DFT results

double perovskite Sr2AlSbO6 by DD-r²SCANH with spin-orbit coupling => minimum direct energy gap less the fundamental gap with the dielectric-dependent hybrid DD-r²SCANH 0.00 eV